At the r²SCAN+rVV10 level, orthorhombic FrYbCuS3 [#63] shows a DOS at the Fermi level of 0.50 per eV per atom.
At the r²SCAN level, tetragonal Nb4VRu5 [#123] shows an Im ε_inter at ħω = 3 eV of 31 and an Im ε_inter at ħω = 5 eV of 16.